crystal	space group	functional	result
MgLaAgPb2	I-4m2, #119	r²SCAN	unit cell volume (10 atoms) 271.6 Å³; volume per atom 27.16 Å³
LiN3	R-3m, #166	PBEsol	unit cell volume (hexagonal axes) 130.2 Å³; number of formula units Z 3; volume per atom 10.85 Å³